Calculations on RhW [Pmma, no. 51] with DFT-r2SCAN yield a DOS within ~0.4 eV of EF of 0.550 states/eV per atom, a Hill-averaged shear modulus GH of 161.2 GPa, an E_VRH of 413.4 GPa, a Hill-averaged Poisson ratio of 0.282, an isotropic aggregate VP of 5.712 km s⁻¹ and a polycrystalline transverse sound velocity of 3.146 km s⁻¹.
With DFT-r2SCAN, we obtain for niobium on the molybdenum site (next to 8 Mo and 4 Ni) in CuMo₉NiPt [P4mm, no. 99] (1 in 36) a DOS within ~0.4 eV of EF of 0.751 states/eV per atom.
Calculations on Ti2Mo2S5Te3 [P3m1] (+0.75% uniaxial strain along [1-100]) with r2SCAN+D3(BJ)-ATM yield a DOS within ~0.4 eV of EF of 0.392 states/eV per atom, a ΔE vs. the undeformed cell of 0.274 meV per atom and a uniaxial stress σ (positive in tension) of 0.688 GPa.
Calculations on MgSc₂Zr [P4/mmm, no. 123] with sX-LDA yield a DOS within ~0.4 eV of EF of 0.917 states/eV per atom.